Compound & Symmetry & Theory & Unit-cell volume [Å³] & Number of atoms in the cell & Volume per atom [Å³] \\
\hline
AlB3Sb4 & P-6m2 & PBE+D3(BJ) & 193.5 & 8 & 24.19 \\